Task: estimate the r2SCAN result for a (112)-oriented ZnSnN2 surface (P-4m2).
Answer: surface IP 5.55 eV

Q: What does r2SCAN give for La2Pt4AuGa3 (P-4m2)?
A: The ρλ figure of merit along the worst transport axis is 25.4 ×10⁻¹⁶ Ω m².

Task: estimate the r2SCAN+D3(BJ) result for Hf3Te2 (I4/mmm) ((001) in-plane biaxial strain of +1.5%).
Answer: density of states within about 0.2 eV of the Fermi energy 0.474 states/eV per atom, strain energy 7.528 meV/atom and ⟨σ_∥⟩ (tension positive) 3.257 GPa

Task: estimate the r2SCAN result for the (001) surface of HfTi2N3 (Cmcm).
Answer: surface energy 1.49 J m⁻²